Q: What does r²SCAN+rVV10 give for RaPdCl6 (R-3m)?
A: The unit-cell volume (hexagonal axes) is 614.5 Å³ and the number of atoms in the cell is 24.

Task: estimate the PET-OMAD-S (machine-learned potential) result for zinc-blende HgSe (F-43m).
Answer: unit cell volume (Z = 4) 230.7 Å³

Q: What does DFT (PBEsol) give for ordered AlP$_{0.25}$As$_{0.5}$Sb$_{0.25}$ (R3m)?
A: The unit cell volume (hexagonal axes, 24 atoms) is 568.4 Å³ and the volume per atom is 23.68 Å³.

Task: estimate the r²SCAN+rVV10 result for Cu$_{2}$S$_{2}$SeSn (Imm2).
Answer: cell volume 248.6 Å³ and number of formula units Z 2

Task: estimate the r²SCAN+SOC result for Sc2Ru3In (Cmmm).
Answer: cell volume (12 atoms) 195.8 Å³

Task: estimate the DFT (PBEsol) result for ordered Zr$_{0.5}$Ti$_{0.5}$Si$_{2}$ (Pm).
Answer: unit cell volume (6 atoms) 90.87 Å³

Q: What does PET-OMAD-S (machine-learned potential) give for SnSi3C2Ge2 (Pm)?
A: The unit cell volume is 125.7 Å³, the number of atoms in the cell is 8 and the volume per atom is 15.72 Å³.

Q: What does PET-OMAD-S (machine-learned potential) give for C$_{2}$Re (P6$_{3}$/mmc)?
A: The volume of the unit cell is 55.12 Å³ and the number of atoms in the cell is 6.

Q: What does r²SCAN+U give for CoFe$_{10}$Mg$_{4}$O$_{20}$ (C2/c)?
A: The cell volume is 1480 Å³, the number of formula units Z is 4 and the volume per atom is 10.57 Å³.

Q: What does vdW-DF2 give for OsP$_{4}$Si$_{4}$ (P1)?
A: The unit cell volume is 164.9 Å³ and the number of formula units Z is 1.

Task: estimate the DFT (r2SCAN) result for Al$_{5}$Ge$_{5}$Ta$_{2}$ (Cmcm).
Answer: unit-cell volume (48 atoms) 848.2 Å³ and volume per atom 17.67 Å³

Q: What does DFT (r2SCAN) give for CuAu-ordered copper gallium sulfide (P$\bar{4}$m2)?
A: The volume of the conventional unit cell is 74.23 Å³ and the number of formula units Z is 1.

Q: What does DFT (PBEsol) give for Fe$_{2}$GeMg$_{2}$Sn (P4mm)?
A: The conventional cell volume is 101.0 Å³ and the number of formula units Z is 1.

Q: What does r²SCAN+rVV10 give for EuKS$_{4}$Si (P2$_{1}$)?
A: The cell volume V is 349.6 Å³ and the number of atoms in the cell is 14.

Q: What does DFT (PBEsol) give for GeS$_{2}$Sn (P4/mmm)?
A: The cell volume V is 85.42 Å³, the number of formula units Z is 1 and the volume per atom is 21.36 Å³.

Task: estimate the DFT (r2SCAN) result for In4Ga3N2As5 (R3m).
Answer: volume of the conventional unit cell (hexagonal axes) 948.4 Å³ and number of formula units Z 3

Q: What does DFT (r2SCAN) give for Y4Pt3Au (Pmm2)?
A: The conventional cell volume is 180.3 Å³ and the number of formula units Z is 1.

Q: What does PBE+D3(BJ) give for Cs2AuInBr6 (Fm-3m)?
A: The cell volume V is 1345 Å³, the number of atoms in the cell is 40 and the volume per atom is 33.62 Å³.

Task: estimate the DFT (PBEsol) result for CaCu$_{2}$S$_{3}$SeSi (Cm).
Answer: volume of the unit cell (16 atoms) 320.4 Å³ and volume per atom 20.02 Å³

Task: estimate the PBEsol+D3(BJ) result for AsCsRb$_{2}$ (Fm$\bar{3}$m).
Answer: cell volume 556.2 Å³ and number of formula units Z 4

Task: estimate the DFT (PBE) result for dibarium nitride (R$\bar{3}$m).
Answer: cell volume (hexagonal axes) 321.5 Å³ and number of atoms in the cell 9

Q: What does DFT (r2SCAN) give for YRuCu (Imma)?
A: The volume of the unit cell (12 atoms) is 203.6 Å³.

Q: What does DFT (PBEsol) give for CsSnTe2 (I4/mcm)?
A: The unit cell volume (16 atoms) is 607.8 Å³.

Task: estimate the r²SCAN+D3(BJ)-ATM result for GeIn$_{2}$O$_{7}$Si (Cm).
Answer: volume of the unit cell (Z = 2) 272.4 Å³